Mg5Rh6Ga (Immm)
functional: r2SCAN
energy above the convex hull: 0.0 meV atom⁻¹
cohesive energy of the solid: 4.23 eV per atom
total DOS at the Fermi energy: 0.41 per eV per atom
bare electronic specific heat coefficient γ: 11.6 mJ/(mol K²)
density ρ: 7.73 g/cc

Cu2PtNi (Pmmm)
functional: PET-OMAD-S (machine-learned potential)
frequency of the lowest Γ-point optical mode (negative values denote imaginary frequencies): 103.2 cm-1
mean linear expansion coefficient α at 300 K: 12.65 ×10⁻⁶ K⁻¹
Grüneisen constant γ at 300 K: 2.237
heat capacity C_p at 300 K: 96.64 J/(mol K)
S_298.15: 133.52 J/(mol K)

Ca2Pd21Si6 (Fm-3m)
functional: r2SCAN
energy above the convex hull: 0.0 meV atom⁻¹
cohesive energy of the solid: 4.75 eV per atom
total DOS at the Fermi energy: 0.28 per eV per atom
bare electronic specific heat coefficient γ: 19.4 mJ/(mol K²)
density ρ: 9.19 g/cc

Rb2NiBr4Cl2 (I4/mmm)
functional: r2SCAN+U+rVV10
energy above the convex hull: 132 meV atom⁻¹
total DOS at the Fermi energy: 0.31 per eV per atom
bare electronic specific heat coefficient γ: 6.66 mJ/(mol K²)
density ρ: 4.14 g/cc

a-Al0.65Si0.35OxNy (N/(N+O) = 0.18)
functional: r2SCAN+rVV10
remark: a learned potential made the glass
phonon contribution to the entropy at 300 K: 1.54 k_B per atom
zero point energy E_ZP: 97.1 meV atom⁻¹

VPd3 (Pm-3m)
functional: PBEsol+DMFT
Sommerfeld coefficient: 74.08 mJ/(mol K²)

Cr3RhN (Pm-3m)
functional: r2SCAN
S_vib at 50 K: 8.5 J/(mol K)
S_vib at 100 K: 37.5 J/(mol K)
S_vib at 200 K: 90.0 J/(mol K)
S_vib at 298 K: 129.0 J/(mol K)
S_vib at 600 K: 207.5 J/(mol K)
S_vib at 1000 K: 269.0 J/(mol K)

La6Ga2C (P2_1/c)
functional: r2SCAN
energy above the convex hull: 16 meV atom⁻¹
cohesive energy of the solid: 4.49 eV per atom
total DOS at the Fermi energy: 0.86 per eV per atom
bare electronic specific heat coefficient γ: 18.27 mJ/(mol K²)
density ρ: 6.09 g/cc

Y2CdN (Cmcm)
functional: first-order quasi-harmonic phonons in HSE06 (with r2SCAN's k-mesh correction)
mean linear thermal expansivity α_V/3 at 300 K from HSE06: 11.23 ×10⁻⁶ K⁻¹
mean linear thermal expansion coefficient from 300 to 1000 K calculated with HSE06: 12.0 ×10⁻⁶ K⁻¹
mode-averaged Gruneisen parameter ⟨γ⟩ from HSE06 at T = 300 K: 1.48
rate of pressure rise with temperature at constant volume (HSE06, 300 K): 2.78 MPa/K
B_Reuss at 300 K from HSE06: 80.4 GPa
constant-pressure heat capacity C_p at 300 K (HSE06): 93.6 J/(mol K)

Mn3Ni2 (P4/mmm)
functional: r2SCAN
constant-volume heat capacity (Cv, 50 K): 20.5 J/(mol K)
constant-volume heat capacity (Cv, 100 K): 67.5 J/(mol K)
constant-volume heat capacity (Cv, 200 K): 105.0 J/(mol K)
constant-volume heat capacity (Cv, 298 K): 115.0 J/(mol K)
constant-volume heat capacity (Cv, 600 K): 122.5 J/(mol K)
constant-volume heat capacity (Cv, 1000 K): 124.0 J/(mol K)

CaNi2P2 (I4/mmm)
functional: PBEsol
frequency of the lowest Γ-point optical mode (negative values denote imaginary frequencies): 142.1 cm-1
mean linear expansion coefficient α at 300 K: 12.84 ×10⁻⁶ K⁻¹
Grüneisen constant γ at 300 K: 1.865
heat capacity C_p at 300 K: 115.25 J/(mol K)
S_298.15: 129.50 J/(mol K)

Hf3SiO8 (P-43m)
functional: r2SCAN
frequency of the lowest Γ-point optical mode (negative values denote imaginary frequencies): 87.05 cm-1
mean linear expansion coefficient α at 300 K: 5.728 ×10⁻⁶ K⁻¹
Grüneisen constant γ at 300 K: 1.588
heat capacity C_p at 300 K: 211.3 J/(mol K)
S_298.15: 197.8 J/(mol K)